Calculated properties

Within DFT-r2SCAN, a triclinic Sr<sub>2</sub>NiTeO<sub>6</sub>(101) slab in P-1, no. 2 is found to have a surface formation energy of 1.1 J/m².

a hexagonal Mo<sub>2</sub>Ga<sub>2</sub>C(10-12) slab in P6<sub>3</sub>/mmc, no. 194 (outermost layer Mo, subsurface Ga) was studied in DFT-r2SCAN, where its surface formation energy equals 1.8 J/m².

an orthorhombic NiGa<sub>16</sub>Sn<sub>7</sub>O<sub>40</sub>(010) slab in Pmm2, no. 25 (no spin) was studied in DFT-PBEsol, where its surface formation energy equals 0.9 J/m².

The (20-21) surface of SrCo2Ga3 in P6/mmm was studied in DFT-r2SCAN, where its surface formation energy equals 1.0 J/m².

a rhombohedral PtTe(0001) slab in R-3m, no. 166 (outermost layer Te, subsurface Pt) was studied in r2SCAN+rVV10, where its surface formation energy equals 0.3 J/m².

a monoclinic ordered BeSnAs<sub>0.5</sub>P<sub>1.5</sub>(210) slab in C2, no. 5 was studied in DFT-r2SCAN, where its surface formation energy equals 1.0 J/m².

Within DFT-PBEsol, a tetragonal ordered Hf<sub>0.5</sub>Zr<sub>0.5</sub>C(001) slab in P4/mmm, no. 123 is found to have a surface formation energy of 1.9 J/m².

Within DFT-r2SCAN, a tetragonal Na<sub>2</sub>CdSnS<sub>4</sub>(301) slab in I-4, no. 82 is found to have a surface formation energy of 0.4 J/m².